When orthorhombic PbInI3 (Cmcm) is calculated with AM05, the unit cell volume is 816.7 Å³, the number of atoms in the cell is 20 and the volume per atom is 40.83 Å³. We ran PBE on monoclinic copper gallium diselenide (CuGaSe2) (Cm) and found that its unit cell volume is 189.4 Å³ and its number of atoms in the cell is 8. We ran r2SCAN on trigonal RhSc3Mn2Na4O10 (P-3m1) and found that its unit cell volume (Z = 1) is 228.0 Å³. When hexagonal AlAuZr4N2 (P-6m2) is calculated with MACE-MPA-0 (machine-learned potential), the unit cell volume (8 atoms) is 132.5 Å³. We ran r2SCAN on orthorhombic RuTeSe (Fdd2) and found that its unit-cell volume (48 atoms) is 1001 Å³ and its volume per atom is 20.86 Å³. We ran r2SCAN on tetragonal SnIn2MgAs4 (I-42m) and found that its cell volume (Z = 2) is 449.0 Å³. We ran MACE-MPA-0 (machine-learned potential) on chalcopyrite MgSiN2 (I-42d) and found that its volume of the unit cell is 173.1 Å³ and its number of atoms in the cell is 16. When monoclinic copper germanium selenide (Cu2GeSe3) (Cc) is calculated with PBE, the unit-cell volume (24 atoms) is 559.0 Å³ and the volume per atom is 23.29 Å³. We ran r2SCAN+rVV10 on Cs4Sm3TmSe8 (R-3m) and found that its conventional cell volume (hexagonal axes) is 1567 Å³ and its number of atoms in the cell is 48. When monoclinic CASN (CaAlSiN3) (Cc) is calculated with r2SCAN, the volume of the unit cell is 280.1 Å³ and the number of formula units Z is 4. When trigonal ZnMgO2 (P3m1) is calculated with PBEsol, the unit-cell volume (4 atoms) is 47.42 Å³. When tetragonal Al2Sc4O (I4/mmm) is calculated with r2SCAN, the unit cell volume is 271.6 Å³ and the number of formula units Z is 2. We ran PBEsol on triclinic RhIr2S8 (P-1) and found that its volume of the unit cell is 177.8 Å³ and its number of formula units Z is 1. We ran r2SCAN on Ba2CuF6 (I4/mmm) and found that its unit cell volume is 268.4 Å³ and its number of formula units Z is 2. We ran PET-OMAD-S (machine-learned potential) on cubic WTaC2 (Fd-3m) and found that its conventional cell volume (Z = 16) is 678.1 Å³ and its volume per atom is 10.59 Å³. We ran mBEEF on tetragonal AlPt2ZrCa (I-4m2) and found that its unit cell volume is 205.7 Å³ and its number of atoms in the cell is 10. When monoclinic Ni5Co2Fe3 (P2/m) is calculated with PBEsol, the unit-cell volume is 106.3 Å³ and the number of formula units Z is 1. When tetragonal CoNiS2 (P-4m2) is calculated with rev-vdW-DF2, the unit cell volume is 63.40 Å³ and the number of formula units Z is 1. When orthorhombic Ga2PN (Pmc21) is calculated with r2SCAN, the cell volume V (8 atoms) is 123.1 Å³. When orthorhombic ZnCd3Te2Se2 (Cmm2) is calculated with LDA, the unit cell volume is 457.3 Å³, the number of formula units Z is 2 and the volume per atom is 28.58 Å³. We ran LDA on Ni6In2N (Fm-3m) and found that its conventional cell volume (36 atoms) is 407.6 Å³. When cubic Al2Rh3La5 (I213) is calculated with r2SCAN, the unit cell volume is 1009 Å³ and the number of atoms in the cell is 40. We ran r2SCAN on LiI (Cmcm) (remark: doubtful) and found that its cell volume V is 247.7 Å³, its number of formula units Z is 4 and its volume per atom is 30.96 Å³. When rhombohedral Cr3Fe3S8 (R-3m) is calculated with r2SCAN, the unit cell volume (hexagonal axes) is 735.8 Å³ and the number of formula units Z is 3. When rhombohedral Si2SbAs (R3m) is calculated with r2SCAN, the volume of the conventional unit cell (hexagonal axes) is 318.2 Å³ and the number of formula units Z is 3. When tetragonal InZnScLu (I4/mmm) is calculated with r2SCAN+SOC, the unit cell volume is 342.6 Å³ and the number of formula units Z is 4. When monoclinic Pt3Ru6Nb2Ta (C2/m) is calculated with MACE-MPA-0 (machine-learned potential), the unit cell volume is 365.0 Å³, the number of formula units Z is 2 and the volume per atom is 15.21 Å³. When orthorhombic Pb4S2SeTe (Pmmm) is calculated with SevenNet-0 (machine-learned potential), the volume of the unit cell is 239.7 Å³ and the number of formula units Z is 1. When Al2PAs (R3m) is calculated with PBEsol, the cell volume V (hexagonal axes) is 265.2 Å³ and the number of formula units Z is 3. When monoclinic Nb2S5 (C2/m) is calculated with PBEsol, the cell volume is 408.5 Å³ and the number of formula units Z is 2. We ran r2SCAN on tetragonal ZnAgCsTe2 (I-4m2) and found that its volume of the unit cell is 323.4 Å³ and its number of atoms in the cell is 10. When cubic tungsten triselenide (WSe3) (Pm-3m) is calculated with r2SCAN, the cell volume is 118.8 Å³ and the number of atoms in the cell is 4.